formula, symmetry, method, net moment per formula unit [μB]
Nb8Co3Zn, "C222, orthorhombic", PBE, 0.00
YbMn2Sb2, "P-3m1, trigonal", r²SCAN, 0.00